Simulation summary

3C-SiC (110) covered by Pd3Sn was studied in r²SCAN, where its interfacial energy γ equals 1.46 J m-2.
AlN (000-1) covered by ZrB2 was studied in r²SCAN, where its interfacial energy γ equals 2.33 J m-2.
ErSi on Si(110), with segregated Cl was studied in r²SCAN, where its interfacial energy γ equals 0.60 J m-2.
Within r²SCAN, Si (001) covered by Lu3Si5 is found to have an interfacial energy γ of 0.83 J m-2.
Within r²SCAN, AlN (10-10) covered by ScPd is found to have an interfacial energy γ of 0.91 J m-2.
c-BN (001) covered by TiNi2Ga was studied in r²SCAN, where its interfacial energy γ equals 4.02 J m-2.
Within r²SCAN, β-Ga2O3 (001) covered by NbAu2 is found to have an interfacial energy γ of -0.66 J m-2.
V3Si on AlN(000-1) was studied in r²SCAN, where its interfacial energy γ equals 1.87 J m-2.
diamond (111) covered by WSi2 was studied in r²SCAN, where its interfacial energy γ equals 3.65 J m-2.